Computed values

We ran r2SCAN+U+rVV10 on CsCu2MoBr8 (cesium copper molybdenum bromide) (#12) and found that its Drude plasma frequency is 0.46 eV, its root mean square (RMS) electron velocity on the Fermi surface is 1.08 ×10⁵ m/s, its product of resistivity and mean free path is 263 ×10⁻¹⁶ Ω m², its ω_p,min is 0.28 eV, its Drude plasma energy (maximum over directions) is 0.68 eV and its ρλ product along the best axis is 133 ×10⁻¹⁶ Ω m².

When the Hf-Mo-Pt compound Hf2MoPt (#225) is calculated with HSEsol, the density of states within about 0.2 eV of the Fermi energy is 0.264 states/eV per atom and the average Fermi velocity is 4.190 10⁵ m/s.

When the Ti-Mo-Ni compound Ti2MoNi (#225) (lattice fixed to that of Ti2MoAl) is calculated with LAK, the magnetization M is 0.06 μ_B/atom.

When ZnV2O4 (P1) is calculated with r2SCAN+U, the m* of holes at 6° from the normal to (100) is 5.7 m₀ and the hole effective mass at 6° from the b axis is 15 m₀.

When Cd9Te7Se2 (P-4m2) is calculated with r2SCAN+rVV10, the V/N is 33.2 Å³/atom.

When MgCuO2 (magnesium copper oxide) (#67) (ε = +3% along [010], all other strain components zero) is calculated with SevenNet-0 (machine-learned potential), the lowest zone-center optical phonon frequency (negative if imaginary) is 106.0 cm^-1.

We ran r²SCAN on the N_{i}-P_{Si} complex in 4H-CSi (remark: N_i can rearrange into a lower defect) and found that its binding energy (positive = bound) for P_{Si}• + N_{i}• → (P_{Si}-N_{i})•• is -0.22 eV, its binding energy (positive = bound) for P_{Si}• + N_{i}× → (P_{Si}-N_{i})• is 0.51 eV and its binding energy (positive = bound) for P_{Si}• + N_{i}′ → (P_{Si}-N_{i})× is 1.00 eV.

When FeNi2 (C2/m) is calculated with r²SCAN, the elastic tensor component C46 is 2.8 GPa.

When PrCuSn2 (Cmcm) is calculated with r²SCAN, the V/N is 23.9 Å³/atom.

We ran the study of a defect (r2SCAN, against HSE06's band edges) on Be_{B} in AgBO2 (#9) and found that its defect formation energy E_f (E_F at midgap, most favorable chemical potentials) is 0.04 eV and its E_form (lowest-energy defect site, midgap E_F, growth conditions favouring the defect) is 0.04 eV.

When C18H16N2O4 (P-1) is calculated with r2SCAN+rVV10, the mean Bader basin volume V_Bader of C is 9.9 Å³, the mean Bader basin volume V_Bader of H is 5.5 Å³, the mean Bader basin volume V_Bader of O is 17.6 Å³ and the mean Bader basin volume V_Bader of N is 14.3 Å³.

We ran r2SCAN+rVV10 with HSE06 band edges on P-3m1 PdTe2(0001) on R-3c GaF3(01-12) (remark: this method failed a lab check: a barrier's change between two metals on one substrate) and found that its n-type barrier height is 0.289 eV and its p-type barrier height is 7.47 eV.

When Ba2Se2SiTe2 (#11) (for T = 300 K) is calculated with r2SCAN+rVV10, the a-axis lattice thermal conductivity is 0.96 W/mK, the lattice thermal conductivity along [010] is 1.3 W/mK and the lattice thermal conductivity κ_l in the c direction is 1.1 W/mK.

When a (0 0 1)-oriented surface of Os4ZnAl6Si (osmium zinc aluminum silicide) (#4) is calculated with r²SCAN, the E_surf is 2.10 J/m2.

We ran Boltzmann equation in r2SCAN on MnO3V-II and found that its ratio of coherence conductivity κ_c to total lattice thermal conductivity κ_L at 300 K (BTE with the r2SCAN functional) is 20.80 % and its r2SCAN BTE mode-averaged phonon linewidth normalized by frequency at 300 K is 3.46 %.

We ran HSE06+D3 on PtHf5Zr6S24 (platinum hafnium zirconium sulfide) (#162) and found that its enthalpy of formation is -1.62 eV/atom.

When FeSi (Pm-3m) is calculated with HSE03, the calculated energy band gap is 0.00 eV. As measured, FeSi (B20, P213) has a band gap of 0.05 eV (at low temperature, approximate).

When RbSnF3 (rubidium tin fluoride) (#59) is calculated with r2SCAN+rVV10, the calculated energy band gap is 3.88 eV.

We ran optB88-vdW on As2GaIn2P (#44) and found that its V/N is 26.8 Å³/atom.

We ran r²SCAN on a (1 1 0)-oriented surface of CuBe2GaSe4 (copper beryllium gallium selenide) (#121) and found that its E_surf is 0.48 J/m2.

When TaMoFe4 (F-43m) is calculated with r2SCAN + spin-orbit coupling, the orbital moment μ_L of Mo for spins parallel to the a axis is -0.021 μ_B and the orbital moment μ_L of Fe for spins parallel to the a axis is 0.046 μ_B.

When TaC(100)/SrP(10-10) is calculated with r2SCAN+rVV10 (remark: this method failed a lab check: work of separation), the work of separation W_sep is 1.41 J/m2.

When hexagonal BN(0001)/TaVO5(100) is calculated with r2SCAN+rVV10, the work of separation W_sep is 0.131 J/m2, the shortest distance across the interface is 2.64 angstrom and the interface dipole is -0.215 eV.

We ran HSE06 on KMn5Br12 (potassium manganese bromide) (#12) and found that its calculated energy band gap is 0.00 eV.

We ran r²SCAN on Hg3Zn5S5Se3 (P3m1) (+2.4% biaxial strain in the (0001) plane) and found that its out-of-plane strain normal to (0001) is -1.651 %.

When SnIrS (tin iridium sulfide) (#14) is calculated with r²SCAN (remark: without LO-TO splitting), the ω_max(Γ) is 327 cm^-1.

We ran r2SCAN+rVV10 on a-Ge49Se51 (remark: a learned potential made the glass) and found that its specific heat capacity in the harmonic approximation at 100 K is 0.231 J/g·K, its specific heat capacity in the harmonic approximation at 150 K is 0.275 J/g·K, its specific heat capacity in the harmonic approximation at 200 K is 0.296 J/g·K, its specific heat capacity in the harmonic approximation at 250 K is 0.307 J/g·K, its specific heat capacity in the harmonic approximation at 300 K is 0.313 J/g·K and its specific heat capacity in the harmonic approximation at 400 K is 0.320 J/g·K.

When CuF6HSr (#2) is calculated with r²SCAN, the energy above the hull (EAH) is 39 meV per atom, the cohesive energy per atom is 3.98 eV/atom and the ρ is 3.99 g/cm3.

When MgInGaO4 (magnesium indium gallium oxide) (#160) is calculated with r²SCAN, the Mg-site V_zz is 0.48 ×10²¹ V/m², the asymmetry parameter η of the Mg EFG tensor is 0.00, the unsigned quadrupole coupling constant (QCC) of Mg is 2.30 MHz, the maximum magnesium nuclear quadrupole resonance (NQR) frequency is 0.689 MHz, the In-site V_zz is 8.42 ×10²¹ V/m² and the asymmetry parameter η of the In EFG tensor is 0.00.

We ran HSE06 on Ba7CaTa32O88 (P312) and found that its calculated energy band gap is 5.01 eV.

We ran r2SCAN+rVV10 with independent particles and HSE06's gap on AgZn2InSe4 (silver zinc indium selenide) (#31) (gap: HSE06, wavelength: 1550, thickness: 500) and found that its variation of the optical absorption onset with polarisation is 0.13 eV, its abs. coeff. (1550 nm) is 0.00 per μm, its maximum theoretical power conversion efficiency (PCE) of a solar absorber layer 500 nm thick is 27.6 % and its ion-clamped dielectric constant within the independent-particle approximation (IPA) is 6.63.

We ran r2SCAN+U and HSE06 on Ba5Y8Mn4O21 (I4/m) and found that its strongest infrared line wavenumber is 325 cm^-1, its integrated IR intensity (strongest peak) is 7459 km/mol, its total integrated IR intensity is 29229 km/mol and its max. polar LO freq. is 606 cm^-1.